First-principles data

We ran BEEF-vdW on Ti2NbSnS8 (space group P2/m) and found that its cell volume is 267.7 Å³, its number of atoms in the cell is 12 and its volume per atom is 22.31 Å³.
We ran PBEsol on GdSi (space group Pnma) and found that its cell volume is 172.7 Å³ and its number of atoms in the cell is 8.
We ran r2SCAN on Ir<sub>2</sub>Ca<sub>2</sub>Si (space group C2/c) and found that its cell volume is 403.8 Å³ and its number of atoms in the cell is 20.
We ran PBE+D3 on CaSiN<sub>2</sub> (space group Pbca) and found that its cell volume (64 atoms) is 766.7 Å³.
We ran PBEsol on HgRu<sub>2</sub>Si (space group P4/mmm) and found that its cell volume (4 atoms) is 57.99 Å³ and its volume per atom is 14.50 Å³.
When Li4MgZr3N6 (space group R-3m) is calculated with r2SCAN, the cell volume (hexagonal axes) is 440.6 Å³ and the number of atoms in the cell is 42.
When ReSTe (space group F-43m) is calculated with PBE, the cell volume (Z = 16) is 1056 Å³.
When ZnAlF6 (space group R-3) is calculated with r2SCAN, the cell volume (hexagonal axes) is 264.0 Å³, the number of formula units Z is 3 and the volume per atom is 11.00 Å³.
When ordered In<sub>0.25</sub>Sc<sub>0.75</sub>N (space group I4/mmm) is calculated with PET-OMAD-S (machine-learned potential), the cell volume (16 atoms) is 184.1 Å³ and the volume per atom is 11.51 Å³.
We ran r2SCAN on Zn<sub>2</sub>SrP<sub>4</sub> (space group I4/mmm) and found that its cell volume is 289.9 Å³ and its number of atoms in the cell is 14.
When LaPdSn (space group P-62m) is calculated with r2SCAN, the cell volume is 216.4 Å³, the number of atoms in the cell is 9 and the volume per atom is 24.04 Å³.
We ran WC on La2MoWN6 (space group Pm) and found that its cell volume is 128.8 Å³ and its number of formula units Z is 1.
We ran r²SCAN+U on GdFeO3 (space group R3c) and found that its cell volume (hexagonal axes, 30 atoms) is 351.6 Å³.
When Fe<sub>2</sub>LiIO<sub>6</sub> (space group R3) is calculated with CAM-B3LYP, the cell volume (hexagonal axes) is 351.3 Å³ and the number of atoms in the cell is 30.
When AsSeS (space group I2<sub>1</sub>2<sub>1</sub>2<sub>1</sub>) is calculated with r2SCAN, the cell volume is 731.0 Å³, the number of atoms in the cell is 24 and the volume per atom is 30.46 Å³.
We ran PBEsol on Al<sub>2</sub>InPAs<sub>2</sub> (space group P3m1) and found that its cell volume (6 atoms) is 142.2 Å³.
We ran PBEsol on SnTiBa<sub>2</sub>O<sub>6</sub> (space group Fm-3m) and found that its cell volume (Z = 4) is 529.3 Å³.
We ran HSE06 on Au<sub>2</sub>Mn (space group I4/mmm) and found that its cell volume is 102.8 Å³ and its number of formula units Z is 2.
We ran SCAN on VCu (space group Pm-3m) and found that its cell volume is 25.08 Å³ and its number of atoms in the cell is 2.
We ran r2SCAN on Ti<sub>2</sub>Se (space group P6<sub>3</sub>/mmc) and found that its cell volume is 105.2 Å³, its number of atoms in the cell is 6 and its volume per atom is 17.54 Å³.
When RuZrLiP (space group F-43m) is calculated with HSE06, the cell volume is 221.5 Å³ and the number of formula units Z is 4.
When LaAgSeS (space group P3m1) is calculated with PBEsol, the cell volume is 311.2 Å³, the number of formula units Z is 3 and the volume per atom is 25.93 Å³.
We ran LDA on CoIrRuTa (space group Pmmm) and found that its cell volume (4 atoms) is 53.11 Å³.
We ran r2SCAN on AlFe<sub>2</sub>Pa (space group Fm-3m) and found that its cell volume is 258.4 Å³ and its number of atoms in the cell is 16.
We ran MS-PBEl on LiFe3C (space group Pm-3m) and found that its cell volume is 53.59 Å³, its number of formula units Z is 1 and its volume per atom is 10.72 Å³.
We ran r²SCAN+U on Ti<sub>5</sub>MgO<sub>10</sub> (space group P2<sub>1</sub>) and found that its cell volume is 371.5 Å³, its number of atoms in the cell is 32 and its volume per atom is 11.61 Å³.
We ran PBEsol+U+D3(BJ)-ATM on SnTiSr<sub>2</sub>O<sub>6</sub> (space group I4/m) and found that its cell volume is 246.0 Å³ and its number of atoms in the cell is 20.
We ran r²SCAN+rVV10 on K4Tl2S5 (space group P-1) and found that its cell volume (Z = 2) is 643.7 Å³ and its volume per atom is 29.26 Å³.
When La8Cu2Ag (space group C2/m) is calculated with PBEsol, the cell volume (22 atoms) is 629.2 Å³ and the volume per atom is 28.60 Å³.
We ran r2SCAN on Al<sub>3</sub>RhTi<sub>12</sub> (space group P4/mmm) and found that its cell volume (16 atoms) is 262.1 Å³.
We ran LDA on PbSnBa<sub>2</sub>S<sub>4</sub> (space group P2<sub>1</sub>) and found that its cell volume is 443.5 Å³ and its number of formula units Z is 2.
We ran r²SCAN+U on LiCr2O4 (space group Pmn21) and found that its cell volume is 133.1 Å³, its number of atoms in the cell is 14 and its volume per atom is 9.510 Å³.